Simulation summary

Within DFT-r2SCAN, Y6Ni2N in P21/c, monoclinic is found to have an average volume per atom of 23.1 Å³ per atom.
HfNbMo6 in P4/mmm, tetragonal was studied in DFT-PBEsol (remark: without LO-TO splitting), where its highest Γ-point phonon frequency equals 261 1/cm.
Within DFT-r2SCAN, Ni3Ir in Pm-3m is found to have an electric field gradient Vzz at Ni of 2.23 ×10²¹ V/m², a η of the EFG at Ni of 0.00, a magnitude of CQ(Ni) of 8.75 MHz, a highest NQR transition frequency for Ni of 4.37 MHz and an electric field gradient Vzz at Ir of 0.00 ×10²¹ V/m².
MgB7 in Imma (at 600 K) was studied in DFT-r2SCAN, where its median mean free path of heat carriers equals 5.4 nm, its median speed of heat-carrying phonons equals 4.0 km s⁻¹ and its median relaxation time τ of the heat carriers equals 1.3 ps.